First-principles data

Formula; Symmetry; Case; Method; Remark; Result
stranskiite (CuZn₂As₂O₈); -; at 600 K; DFT-r2SCAN; -; "median free path (heat carriers) 15 nm; median speed (heat carriers) 2.7 km/s; median lifetime (heat carriers) 4.8 ps"
VAlNa₂F₇; Imma; -; r²SCAN+U shifted to the HSE06 gap; -; "refractive index at long wavelengths 1.41; electronic permittivity 1.98; refractive index at 589 nm 1.41; birefringence at long wavelengths 0.017; birefringence at 589 nm 0.019; Abbe number 78"
C₄H₈AgFN₈; P1̄; -; r²SCAN+rVV10; -; "energy above hull 123 meV/atom; cohesive energy 4.43 eV/atom; density 2.29 g/cm³"
NbNa₃Se₄; P4̄3m; -; r²SCAN+rVV10; -; "electrons per atom (filled shells, Nb 4d) 3.9; electrons per atom (filled shells, Se 4p) 4.8; band centre from the valence band top (filled shells, Se 4p) -1.10 eV"
CrTi3Sb2(PO4)6; P1; -; DFT-HSE06; -; theoretical band gap 1.3 eV
In₂TlK₃Cl₆; C2/m; -; r²SCAN+rVV10; -; "field gradient Vzz (Tl) -1.60 ×10²¹ V/m²; field gradient's asymmetry (Tl) 0.02; field gradient Vzz (In) -0.59 ×10²¹ V/m²; field gradient's asymmetry (In) 0.02; quadrupole coupling size (In) 11.1 MHz; highest NQR line (In) 1.85 MHz"
A15 V3Ir; Pm-3n; -; DFT-r2SCAN; -; "density of states within about 0.4 eV of the Fermi level 0.704 states/eV per atom; highest zone-centre vibration of the computed cell 344.8 cm⁻¹"
AgMnIrCl6; P-31c; -; DFT-HSE06; -; "theoretical least direct gap 3.30 eV; theoretical band gap with spin-orbit coupling 3.16 eV"
Ni₁₆Ti₆Ge₇; Fm3̄m; -; DFT-r2SCAN; -; "elastic constant (C11) 317 GPa; elastic constant (C12) 138 GPa; elastic constant (C44) 92.9 GPa"
AuCuPt; Cmcm; -; DFT-r2SCAN; -; "plasma frequency 6.37 eV; rms Fermi velocity 7.39 ×10⁵ m/s; resistivity times mean free path 9.59 ×10⁻¹⁶ Ω m²; lowest plasma frequency 6.12 eV; highest plasma frequency 6.67 eV; resistivity times mean free path along best axis 8.71 ×10⁻¹⁶ Ω m²"
R3̄c Al₂O₃(011̄2) on top of P2₁2₁2₁ ZnO₂H₂(001); -; -; r²SCAN+rVV10 with HSE06 band edges; -; "valence offset (film less substrate) 0.751 eV; conduction offset (film less substrate) 4.02 eV"
SnHgCs₂Te₄; I4̄2m; -; DFT-HSE06; -; theoretical band gap 1.4 eV
PtCuF₆; P1̄; -; DFT-HSE06; doubtful; hole mass (harmonic mean over directions) 4.817 m_e
MgCdS2; Cm; -; DFT-r2SCAN; -; "electrons per atom (filled shells, Cd 4d) 10; band centre from the valence band top (filled shells, Cd 4d) -7.22 eV; electrons per atom (filled shells, S 3p) 5.4; band centre from the valence band top (filled shells, S 3p) -1.68 eV"
PdCo₂Zr₂; P4/mbm; -; DFT-r2SCAN; -; "colour CIELAB (L*) 80; colour CIELAB (a*) 0.00; colour CIELAB (b*) 4; colour CIELAB (C*) 4"
C₁₂H₈AgN₂O₄; P2₁/c; -; r²SCAN+rVV10; -; "bulk over shear modulus 2.79; longitudinal sound speed 3.90 km/s; transverse sound speed 1.92 km/s; mean sound speed 2.16 km/s; Debye temperature 299 K; minimum lattice thermal conductivity 0.93 W/(m K)"
CdMg₃Po₄; P4̄3m; -; r²SCAN+rVV10; -; "field gradient Vzz (Mg) -0.092 ×10²¹ V/m²; field gradient's asymmetry (Mg) 0.00; quadrupole coupling size (Mg) 0.443 MHz; highest NQR line (Mg) 0.133 MHz; field gradient Vzz (Cd) 0.00 ×10²¹ V/m²; field gradient Vzz (Po) 21.7 ×10²¹ V/m²"
CsNaPuO3; P21/m; -; DFT-HSE06; -; theoretical least direct gap 2.86 eV
Mn₂CaTl₂Te₄; C2/m; -; PET-OMat-S (machine-learned potential); -; formation energy -0.5 eV per atom
Sn₃CoY₂; Cm; -; DFT-PBEsol; -; "lowest optical phonon at the zone centre (negative if imaginary) 71.65 cm⁻¹; electron-phonon coupling constant λ 0.443; electrons' mean free path at 300 K 3.395 nm"
AgNi₂Cr; P4/mmm; at 10 GPa; DFT-r2SCAN; -; "density of states within about 0.2 eV of the Fermi level 0.799 states/eV per atom; mean Fermi velocity 3.542 10⁵ m/s"
Cu₂Pd₇La₃; R3̄m; -; DFT-r2SCAN; -; "unscreened plasma energy of free electrons 2.88 eV; least unscreened plasma energy over polarisations 2.51 eV; lowest plasmon 9.24 eV; plasmonic quality −ε1/ε2 at 633 nm 0.04; sunlight absorbed by an opaque piece 42 %; daylight through a 10 nm film 22 %"
VNi3Si2; P-6m2; -; TM; -; theoretical band gap 0.0 eV
AgCsS; P6₃/mmc; -; PET-OMAD-S (machine-learned potential); -; volume 28 Å³ per atom